Computed values

With r2SCAN, we obtain for orthorhombic Sr3RhGe3 (space group Cmcm, #63) a volume-specific absorption cross-section σ_abs/V of a small sphere in H₂O (400–700 nm) of 18 μm²/μm³ and a volume-specific absorption cross-section σ_abs/V of a small sphere in H₂O (700–1350 nm) of 5.2 μm²/μm³. With r2SCAN + spin-orbit coupling, we obtain for mobile electrons in orthorhombic ordered Ba1.5Ca0.5Ge (space group Ibam, #72) (remark: The undoped crystal's own electrons and holes change the coefficient by 10 μV/K or more up to 10¹⁸ per cm³ at 300 K, up to 10¹⁹ at 600 K and up to 10²⁰ at 900 K, and the second set's often at heavier doping and lower temperature too. Those values hang on the gap, and on giving electrons and holes the same relaxation time. r2SCAN usually makes a gap too narrow. HSE06 gives these bands a gap of 0.33 eV) a max. power factor/τ (Seebeck magnitude ≥ 100 μV/K, T = 300 K) of 2.3 ×10¹⁰ W/(m K² s), a max. power factor/τ (Seebeck magnitude ≥ 100 μV/K, T = 600 K) of 6.2 ×10¹⁰ W/(m K² s) and a max. power factor/τ (Seebeck magnitude ≥ 100 μV/K, T = 900 K) of 16 ×10¹⁰ W/(m K² s). Calculations on ThTe3 (space group P21/m) (at 600 K) with r2SCAN+rVV10 yield a 3rd-order/2nd-order force ratio in percent for thermal displacements with classical statistics of 28, a four-phonon share of heat-carrying phonon scattering in per cent of 25 and a 100 × κC/(κP + κC) of 8. With r2SCAN+U, we obtain for Li4CrSiO6 (space group C2) a conduction-band effective mass 6° off the bc-plane normal of 3.8 m0, a me* (6° from [001]) of 12 m0 and a me* along b of 14 m0. With r2SCAN+U, we obtain for tetragonal K2UMoO6 (space group I4/mmm, #139) a distance to the convex hull of 77 meV atom⁻¹ and a density ρ of 6.01 g/cc. With LDA, we obtain for cubic CoIr3 (space group Pm-3m, #221) a calculated energy band gap of 0.00 eV. Calculations on NaCaLaF6 (space group P3) with r2SCAN yield a distance to the convex hull of 1 meV atom⁻¹, a cohesive energy of the solid of 5.45 eV per atom and a density ρ of 4.40 g/cc. With LDA, we obtain for tetragonal Ta7Pt (space group I4/mmm, #139) an electronic density of states near the Fermi level (within about 0.2 eV) of 0.705 states/eV per atom. Calculations on the (001) surface of MgPtNbO6 (space group P42nm) (ending in half a plane of MgO2 over NbO2) with r2SCAN yield a work function of 5.80 eV. Calculations on hexagonal PrTbH2Br4 (space group P-6m2, #187) with r2SCAN+rVV10 shifted to the HSE06 gap yield a long-wavelength refractive index of 2.08, an ε∞ of 4.33, a refractive index at 589 nm of 2.14, an optical anisotropy Δn in the long-wavelength limit of 0.087, a birefringence value (Δn) at λ = 589 nm of 0.103 and an Abbe number (νd) of 24. With HSE06+D3, we obtain for rhombohedral NaSiN (space group R3m, #160) a volume of 12.0 Å^3/atom. With PBEsol, we obtain for hexagonal Au5In (space group P-62m, #189) a compression modulus of 154 GPa. Calculations on orthorhombic Li2CeSbS4 (space group Imma, #74) with HSE06 yield a calculated energy band gap of 2.09 eV. With r2SCAN+rVV10 shifted to the HSE06 gap, we obtain for orthorhombic NaNd4N2I7 (space group Pna21, #33) (remark: 4f levels left out) a direct absorption edge (α = 1 μm⁻¹) of 3.91 eV, a calculated onset–gap separation (E_onset − E_gap) of 0.32 eV, a direct absorption edge (α = 10 μm⁻¹) of 4.14 eV, an α at 589 nm (direct transitions only) of 0.00 per μm and an ideal solar cell efficiency for a 0.5 μm thick absorber with direct absorption only of 0.3 %. Calculations on trigonal Hg2Sb3 (space group P-31m, #162) with r2SCAN+rVV10 yield an E_form of 0.10 eV per atom. Calculations on tetragonal SrMgGa3 (space group I-4m2, #119) (constrained to the SrMgAl3 lattice) with HSE12 yield an electronic density of states near the Fermi level (within about 0.2 eV) of 0.210 states/eV per atom.